Calculated properties

compound & symmetry & case & method & result \\
\hline
C12H19NO7 & P21 & - & r²SCAN+rVV10 & enthalpy of formation -0.4 eV per atom \\
La6SiSb2Te3 & C2/m & - & r²SCAN+rVV10 & enthalpy of formation -1.6 eV per atom \\
CaMo3(BO3)4 & C2 & - & r²SCAN+U & spin splitting between the valence band edges 1.54 eV; conduction band edge splitting ΔEc between spin channels 1.25 eV \\
Rh5Co & P4/mmm & -3% uniaxial strain along [001] & MACE-MPA-0 (machine-learned potential) & strain energy 10.04 meV per atom; uniaxial stress (+ tensile, − compressive) -7.566 GPa \\
BaSi4O9 & C2 & on the lattice of PbSi4O9 & r²SCAN & lowest zone-center optical phonon frequency (negative if imaginary) 34.73 cm^-1; relative permittivity εr (electronic contribution, averaged over directions) 2.952; directionally averaged long-wavelength refractive index 1.718 \\
Gd2O2(CO3) (gadolinium oxycarbonate) & Cmcm & - & r²SCAN & elastic modulus c11 184 GPa; elastic modulus c12 101 GPa; elastic modulus c13 87.6 GPa; elastic modulus c22 175 GPa; elastic modulus c23 108 GPa; elastic modulus c33 275 GPa \\
zircon-type ZrSiO4 & - & oxygen divacancy (V_O–V_O) & r²SCAN & metastable (3+/4+) charge transition level above the VBM 3.22 eV; metastable (2+/3+) charge transition level above the VBM 1.78 eV; metastable (+/2+) charge transition level above the VBM 2.41 eV; metastable (-/0) charge transition level above the VBM 5.04 eV; metastable (2-/-) charge transition level above the VBM 4.95 eV \\
YAlO3 (yttrium orthoaluminate) & Pnma & hydrogen at an interstitial site (H_i) & r²SCAN & binding energy Eb of one inserted H atom -3.53 eV; volume change on inserting one H atom 3.8 Å³; total magnetic moment of the cell with one extra H atom relative to the pristine cell 1 μB \\